First-principles data

## KPt₂Te₂ (R3̄m), element: Te
a learned potential, harmonic, at constant volume, on a structure that the potential relaxed and DFT didn't results
constant-volume heat capacity CV at 298 K (MLIP, harmonic approximation): 120.5 J/(mol K)

## NaIn2 (Imma)
a learned potential, harmonic, at constant volume, on a structure that the potential relaxed and DFT didn't results
constant-volume heat capacity CV at 298 K (MLIP, harmonic approximation): 73.2 J/(mol K)